Compound & Symmetry & System & Functional & Result \\
\hline
ZrB12 & Fm-3m & (111) surface, ending in 6 B over 3 B & r²SCAN & workfunction 6.20 eV \\
TiIr5 & Cmmm & - & r²SCAN & mean Bader atomic volume of titanium 8.2 Å³; mean Bader atomic volume of iridium 15.5 Å³ \\